Compound	Space group	Theory	Result
monoclinic MoGd2O6	-	r2SCAN+U+rVV10	conventional cell volume 938.9 Å³; number of formula units Z 8
ZnSe2C2O6F6	No. 148	r2SCAN+D3(BJ)	conventional cell volume (hexagonal axes, Z = 3) 710.0 Å³
diamond (C)	-	PBE	conventional cell volume 45.56 Å³; number of atoms in the cell 8
Cu2Ba2S3	No. 12	r2SCAN	conventional cell volume 362.2 Å³; number of atoms in the cell 14; volume per atom 25.87 Å³
TiWSi3C5	No. 156	SevenNet-l3i5 (machine-learned potential)	conventional cell volume 115.1 Å³; number of atoms in the cell 10
SnGaPb7	No. 149	r2SCAN	conventional cell volume (9 atoms) 266.8 Å³; volume per atom 29.64 Å³
ZnO	-	r2SCAN+rVV10	conventional cell volume (4 atoms) 46.80 Å³
Al7InLa7SbO24	No. 1	r2SCANh	conventional cell volume 452.0 Å³; number of formula units Z 1
ordered PbS0.25Se0.5Te0.25	No. 160	GFN1-xTB (tight binding)	conventional cell volume (hexagonal axes) 630.8 Å³; number of atoms in the cell 24
InMg2NaTe4	No. 7	r2SCAN+rVV10	conventional cell volume 567.5 Å³; number of formula units Z 2
MnLiO2	No. 13	MACE-MPA-0 (machine-learned potential)	conventional cell volume 78.24 Å³; number of formula units Z 2
TaNbC2	P4/mmm	PBEsol	conventional cell volume 43.93 Å³; number of atoms in the cell 4